When Fe2Pt3Ni2 (space group Cm) ((010) in-plane biaxial strain of -3%) is calculated with DFT-LDA, the net magnetic moment μ is 1.03 μB per atom.
We ran r2SCAN+U on Ba2Mn(OH)6 (space group P21/c) and found that its elastic stiffness C11 is 58.0 GPa, its elastic stiffness C12 is 35.5 GPa, its elastic stiffness C13 is 39.9 GPa, its elastic stiffness C22 is 58.2 GPa, its elastic stiffness C23 is 31.8 GPa and its elastic stiffness C33 is 72.7 GPa.
When AuScS2 (space group R-3m) (temperature: 600, bands: hse06, carriers: holes, doping: 19) is calculated with perturbation theory (r2SCAN), the electronic contribution to the dielectric constant as entered in AMSET is 7.2.
When holes in BaS3 (space group P21212) is calculated with r2SCAN with spin–orbit coupling (remark: The undoped crystal's own electrons and holes change the coefficient by 10 μV/K or more up to 10¹⁸ per cm³ at 900 K, and the second set's often at heavier doping and lower temperature too. Those values hang on the gap, and on giving electrons and holes the same relaxation time. r2SCAN usually makes a gap too narrow. HSE06 gives these bands a gap of 1.98 eV), the S (900 K, doping 1e+18 cm⁻³) is 678 μV K⁻¹, the S (900 K, doping 1e+19 cm⁻³) is 571 μV K⁻¹, the S (900 K, doping 1e+20 cm⁻³) is 374 μV K⁻¹ and the S (900 K, doping 1e+21 cm⁻³) is 175 μV K⁻¹.
We ran r2SCAN+rVV10 on Ba3Sb2 (space group P-3m1) and found that its electron DOS mass m_de is 0.61 m_e, its conduction band effective density of states N_c at 300 K is 1.2e+19 cm^-3, its energy distance from the lowest conduction band to the next is 1.25 eV, its m_h* is 0.37 m_e, its density of states effective mass of holes is 0.45 m_e and its valence-band effective DOS at 300 K is 7.6e+18 cm^-3.
We ran r²SCAN on MgZr2Mn (space group P4/mmm) and found that its magnitude of C_Q(Zr) is 10.7 MHz, its position of the highest-frequency peak in the zirconium NQR spectrum is 3.20 MHz, its V_zz(Mn) is -2.84 ×10²¹ V/m², its quadrupole asymmetry parameter for manganese is 0.00, its magnitude of C_Q(Mn) is 22.6 MHz and its position of the highest-frequency peak in the manganese NQR spectrum is 6.79 MHz.
We ran r²SCAN on YbCmV2O8 (space group I-4m2) and found that its hole effective mass in the ab plane is 16 m_e and its m*_h,∥c is 6.4 m_e.
When TaCoNiRu (space group Pmmm) is calculated with r²SCAN (remark: metallic, and in good metals electrons carry most of the heat), the Pugh ratio (K/G) is 2.02, the longitudinal speed of sound is 5.56 km s⁻¹, the v_t is 3.03 km s⁻¹, the mean sound speed is 3.38 km s⁻¹, the Debye temperature (Θ_D) is 429 K and the κ_L,min is 1.2 W/(m K).